Simulation summary

When Mg5ZnO6 in C2/m is calculated with GW (G0W0 from r²SCAN), the computed minimum direct band gap is 7.17 eV, the Z factor at the valence band edge is 0.80, the renormalisation factor Z at the conduction-band minimum is 0.85, the computed Eg^SOC is 6.73 eV and the computed spin-orbit-corrected direct band-gap energy is 7.17 eV.
We ran HLE17 on Bi1 Cu1 O1 Se1 in P4/nmm (geometry: r2SCAN) and found that its computed minimum direct band gap is 0.91 eV.
We ran hybrid DFT (HSE06) on Ra2Al2O5 in Ima2 and found that its computed minimum direct band gap is 3.99 eV, its computed Eg^SOC is 3.87 eV and its computed spin-orbit-corrected direct band-gap energy is 3.87 eV.
We ran hybrid DFT (HSE06) on AgHg2InBr4 in P1 and found that its computed minimum direct band gap is 1.51 eV, its computed Eg^SOC is 1.42 eV and its computed spin-orbit-corrected direct band-gap energy is 1.46 eV.
When Cs2Ni3F8 in C2/m is calculated with hybrid DFT (HSE06), the computed minimum direct band gap is 6.05 eV.
When YHfIrO6 in P-31c is calculated with hybrid DFT (HSE06), the computed minimum direct band gap is 1.53 eV.
We ran DFT (r2SCAN) on Ca1 Mg1 Mo2 O8 in I-4m2 and found that its computed minimum direct band gap is 4.16 eV.
When C14H16N2O6Zn in P2_1/c is calculated with hybrid DFT (HSE06), the computed minimum direct band gap is 4.85 eV and the computed Eg^SOC is 4.85 eV.
We ran r²SCAN+U on Co2 O6 Pa1 Rb2 in Cm and found that its computed minimum direct band gap is 1.81 eV and its computed Eg^SOC is 1.35 eV.
When K1 Na1 S1 in Pnma is calculated with GW (G0W0 from r²SCAN), the computed minimum direct band gap is 4.68 eV, the Z factor at the valence band edge is 0.77 and the renormalisation factor Z at the conduction-band minimum is 0.83.
We ran hybrid DFT (HSE06) on O3 Si1 Sr1 in P-1 and found that its computed minimum direct band gap is 6.19 eV and its computed Eg^SOC is 6.19 eV.
When Pb4LaSb3O13 in R3m is calculated with hybrid DFT (HSE06), the computed minimum direct band gap is 2.78 eV, the computed Eg^SOC is 2.43 eV and the computed spin-orbit-corrected direct band-gap energy is 2.66 eV.
We ran GW (G0W0 from HSE06) on Au1 Sb1 Te1 in C2/c and found that its computed minimum direct band gap is 0.75 eV, its renormalisation factor Z at the conduction-band minimum is 0.78, its computed Eg^SOC is 0.46 eV and its computed spin-orbit-corrected direct band-gap energy is 0.69 eV.
As measured, SrBi2Ta2O9 (Cmc21) has a band gap of 3.94 eV (photoconductivity). When SrBi2Ta2O9 in I4/mmm is calculated with hybrid DFT (HSE06), the computed minimum direct band gap is 4.18 eV and the computed Eg^SOC is 3.29 eV.
We ran hybrid DFT (HSE06) on Ag2 Ba1 Cl6 Rb2 in C2/m and found that its computed minimum direct band gap is 4.50 eV and its computed Eg^SOC is 4.38 eV.
When Al2 Eu1 O8 Si2 in P-3 is calculated with hybrid DFT (HSE06), the computed minimum direct band gap is 2.99 eV.